Computed values

Formula; Symmetry; Functional; Result
WAlO4; P21/c; r2SCAN; "mean linear thermal expansion coefficient at 300 K 3.942 10⁻⁶/K; mean Grüneisen parameter at 300 K 0.962; heat capacity at constant pressure at 300 K 110.22 J/(mol K); entropy at 298.15 K 94.92 J/(mol K)"
YScRhCu; F-43m; r2SCAN; "energy above hull 89 meV/atom; cohesive energy 4.94 eV/atom; states at Fermi level 0.61 per eV per atom; unenhanced Sommerfeld coefficient 5.80 mJ/(mol K²); density 6.70 g/cm³"
SmPdSi; Pnma; r2SCAN; "energy above hull 36 meV/atom; states at Fermi level 0.56 per eV per atom; unenhanced Sommerfeld coefficient 3.99 mJ/(mol K²); density 8.04 g/cm³"
AmTe; Fm-3m; r2SCAN+rVV10; "energy above hull 0.0 meV/atom; cohesive energy 4.27 eV/atom; states at Fermi level 0.20 per eV per atom; unenhanced Sommerfeld coefficient 0.96 mJ/(mol K²); density 9.32 g/cm³; formation energy with spin-orbit coupling -1.646 eV/atom"